Calculated properties

1. NbAl₃ on ZnTe(110): r2SCAN with HSE06 band edges (remark: this method failed its lab check) electron barrier 1.07 eV, hole barrier 0.88 eV
2. Sr on AlP(110): r2SCAN with HSE06 band edges (remark: this method failed a lab check: a barrier's change between two contacts on one III–V crystal; this method failed a lab check: a barrier's change between two nitrides or other such compounds on Si or Ge) electron barrier 0.303 eV, hole barrier 1.96 eV
3. LaRh₂ on c-BN(110): r2SCAN with HSE06 band edges (remark: this method failed its lab check) electron barrier 2.24 eV, hole barrier 3.54 eV
4. Ni₂Si on Si(001): r2SCAN with HSE06 band edges (remark: this method failed its lab check) electron barrier 0.56 eV, hole barrier 0.56 eV; vs experiment: Ni2Si on Si: Schottky barrier for electrons = 0.66 eV (n-type Si)
5. Zr5Si3 on Si(111), with segregated B: r2SCAN with HSE06 band edges (remark: this method failed its lab check) electron barrier 0.41 eV, hole barrier 0.71 eV
6. monolayer SnS2 on ZrSiSe: r2SCAN+rVV10 with HSE06 band edges (remark: this method failed a lab check: a barrier's change between two contacts, against spectra) electron barrier 0.296 eV, hole barrier 2.167 eV
7. Eu on CdZnTe2(001): r2SCAN with HSE06 band edges (remark: this method failed a lab check: a barrier's change between two contacts on one III–V crystal; this method failed a lab check: a barrier's change between two nitrides or other such compounds on Si or Ge) electron barrier -0.37 eV, hole barrier 1.85 eV
8. ML MoTe₂ supported on Sc(10-10): r2SCAN+rVV10 with HSE06 band edges (remark: this method failed a lab check: a barrier's change between two contacts, against spectra) electron barrier 0.744 eV, hole barrier 0.632 eV
9. tetragonal K₂MgH₄(001) with a δ-NbN(100) overlayer: r2SCAN+rVV10 with HSE06 band edges (remark: this method failed a lab check: a barrier's change between two metals on one substrate) electron barrier 1.13 eV, hole barrier 3.47 eV
10. orthorhombic InS(010) with a C15 LuIr₂(111) overlayer: r2SCAN+rVV10 with HSE06 band edges (remark: this method failed a lab check: a barrier's change between two metals on one substrate) electron barrier 0.81 eV, hole barrier 1.07 eV
11. Im-3m Cr(110) on R-3m RbTbSe2(10-14): r2SCAN+rVV10 with HSE06 band edges (remark: this method failed a lab check: a barrier's change between two metals on one substrate; 4f levels left out) electron barrier 0.42 eV, hole barrier 2.12 eV
12. Pt₃Si on SiGe(110): r2SCAN with HSE06 band edges electron barrier 0.82 eV, hole barrier 0.22 eV
13. OsO₂ on SiGe(110): r2SCAN with HSE06 band edges (remark: this method failed its lab check) electron barrier 0.68 eV, hole barrier 0.36 eV
14. Pt in place of Co at the interface of CoSi2(001) on Si(001), sevenfold, 1.69×10¹⁴ per cm²: r²SCAN (remark: an idealized interface; this method failed its lab check) electron barrier 0.43 eV, hole barrier 0.34 eV
15. P63/mmc Ta2GaC(0001) on C2/m As2Te3(100): r2SCAN+rVV10 with HSE06 band edges (remark: this method failed a lab check: a barrier's change between two metals on one substrate) electron barrier 0.34 eV, hole barrier 0.32 eV
16. Zr on AlN(000-1): r2SCAN with HSE06 band edges (remark: this method failed its lab check) electron barrier 0.59 eV, hole barrier 5.02 eV
17. CoSi₂ on Si(110), with segregated C: r2SCAN with HSE06 band edges (remark: this method failed its lab check) electron barrier 0.64 eV, hole barrier 0.48 eV
18. HfW2 on GaP(001): r2SCAN with HSE06 band edges (remark: this method failed its lab check) electron barrier 1.01 eV, hole barrier 1.23 eV
19. orthorhombic Y₃TaO₇(100) with a L12 VRh₃(110) overlayer, coincidence cell 2: r2SCAN+rVV10 with HSE06 band edges (remark: this method failed a lab check: a barrier's change between two metals on one substrate) electron barrier 1.67 eV, hole barrier 3.40 eV
20. In in place of Si at the interface of PtSi(001) on Si(001), 0.84×10¹⁴ per cm²: HSE (remark: an idealized interface; the same calculation in r2SCAN failed its lab check) electron barrier 0.93 eV, hole barrier 0.22 eV
21. CoSb on AlN(000-1): r2SCAN with HSE06 band edges (remark: this method failed its lab check) electron barrier 2.69 eV, hole barrier 2.92 eV
22. Pm-3m ScAl3(100) on Pnma Mg2SiO4(101): r2SCAN+rVV10 with HSE06 band edges (remark: this method failed a lab check: a barrier's change between two metals on one substrate) electron barrier 2.17 eV, hole barrier 4.61 eV
23. tetragonal ZrO₂(001) with a rhombohedral Pd₂₀Te₇(11-20) overlayer: r2SCAN+rVV10 with HSE06 band edges (remark: this method failed a lab check: a barrier's change between two metals on one substrate) electron barrier 1.58 eV, hole barrier 4.11 eV
24. NbSi2 on Ga2AsSb(001): r2SCAN with HSE06 band edges (remark: this method failed a lab check: a barrier's change between two contacts on one III–V crystal; this method failed a lab check: a barrier's change between two nitrides or other such compounds on Si or Ge) electron barrier 0.09 eV, hole barrier 0.32 eV